Simulation summary

crystal & space group & method & result \\
\hline
In$_3$Sb$_3$SeTe$_2$S$_6$ & Cm & MACE-MPA-0+D3(BJ) (machine-learned potential) & conventional cell volume (30 atoms) 753.8 Å³; volume per atom 25.13 Å³ \\
KCu$_2$VSe$_4$ & Ama2 & PBE & unit cell volume (32 atoms) 821.8 Å³ \\
Y$_4$BiO$_4$Br & Imma & r2SCAN & conventional cell volume (Z = 4) 773.6 Å³ \\
Li & Fm$\bar{3}$m & PET-OMAD-S (machine-learned potential) & conventional cell volume (4 atoms) 80.89 Å³ \\
HfNb$_2$Au & P4/mmm & MS-B86bl & cell volume 73.91 Å³; number of formula units Z 1 \\
B$_4$P$_2$AsSb & Amm2 & SCAN+rVV10 & unit cell volume 217.0 Å³; number of atoms in the cell 16; volume per atom 13.57 Å³ \\
Ca$_2$Pd$_3$Au & R$\bar{3}$m & vdW-DF-C09 & unit-cell volume (hexagonal axes) 338.9 Å³; number of formula units Z 3 \\
AsSeO4F3 & P212121 & HSE06+D3 & volume of the conventional unit cell (36 atoms) 491.8 Å³ \\
PdIr$_3$GeSi$_3$ & R3 & PBEsol & unit cell volume (hexagonal axes, Z = 3) 327.6 Å³; volume per atom 13.65 Å³ \\
rock-salt SnTe & Fm-3m & r2SCAN+rVV10 & cell volume V (8 atoms) 255.2 Å³ \\
Sc$_2$Bi$_2$AsCl & P3m1 & PBE+D3(BJ) & unit cell volume (12 atoms) 302.0 Å³ \\
Hg2Al3 & P-3m1 & HSE06 & cell volume 105.8 Å³; number of formula units Z 1; volume per atom 21.15 Å³ \\
MgPtPd$_2$ & P4/mmm & PET-OMat-S (machine-learned potential) & cell volume (Z = 1) 62.29 Å³ \\
VMoS$_4$ & C2/m & rVV10 & cell volume V 428.9 Å³; number of atoms in the cell 24; volume per atom 17.87 Å³ \\
MgScZnIn & F-43m & PET-OMat-S (machine-learned potential) & unit cell volume (16 atoms) 328.1 Å³ \\
La$_4$MgFe & F$\bar{4}$3m & r2SCAN & unit cell volume 2967 Å³; number of formula units Z 16; volume per atom 30.91 Å³ \\
Th$_4$Sb$_2$AsP & P2/m & r2SCAN+rVV10 & cell volume 231.2 Å³; number of formula units Z 1 \\
Co$_2$NiAg & P3m1 & PET-OMat-S (machine-learned potential) & cell volume V 101.6 Å³; number of atoms in the cell 8 \\
EuNi$_2$Si$_2$ & I4/mmm & r2SCAN & unit cell volume 155.5 Å³; number of formula units Z 2 \\
AlIn3N4 & Pm-3m & HSE06 & cell volume V (8 atoms) 92.79 Å³; volume per atom 11.60 Å³ \\
Sr12Pb4Po3Te13 & R-3m & r2SCAN+rVV10 & unit-cell volume (hexagonal axes) 3532 Å³; number of atoms in the cell 96 \\
ZnGa$_2$Se$_4$ & P$\bar{4}$2c & r2SCAN & volume of the conventional unit cell (Z = 2) 338.8 Å³ \\
CaCuAg & P2$_1$/c & r2SCAN & cell volume 246.2 Å³; number of atoms in the cell 12 \\
Nb$_3$SnS$_5$Se$_3$ & P3m1 & r2SCAN+rVV10 & cell volume V 258.0 Å³; number of atoms in the cell 12 \\
CsCl-type RhGa & - & SevenNet-l3i5 (machine-learned potential) & volume of the unit cell (Z = 1) 28.15 Å³ \\
CsFeNbO$_4$ & I$\bar{4}$ & PBE & volume of the conventional unit cell 319.9 Å³; number of formula units Z 2; volume per atom 22.85 Å³ \\
chalcopyrite MgSiAs$_2$ & I$\bar{4}$2d & PET-OMat-S (machine-learned potential) & conventional cell volume 385.8 Å³; number of atoms in the cell 16 \\
Ca$_3$BN$_3$ & P4/mmm & MACE-MPA-0 (machine-learned potential) & volume of the conventional unit cell (7 atoms) 104.0 Å³; volume per atom 14.86 Å³ \\
CaSiN2 & I-42d & PET-OMat-S+D3(BJ) (machine-learned potential) & conventional cell volume (16 atoms) 190.8 Å³ \\
C15 CaPt$_2$ & - & MACE-MPA-0 (machine-learned potential) & unit cell volume 456.0 Å³; number of formula units Z 8 \\
SrMo2O7 & P21/c & r2SCAN & unit cell volume 634.0 Å³; number of formula units Z 4 \\
TlSbP$_2$Se$_6$ & P2$_1$ & r2SCAN+rVV10 & cell volume 540.8 Å³; number of atoms in the cell 20 \\